compound & method & mobility of electrons in the photodiode [cm²/(V s)] & mobility of holes in the photodiode [cm²/(V s)] \\
\hline
chalcopyrite MgSiAs2 & AMSET (on HSE06's bands) & 404.5 & 345.6 \\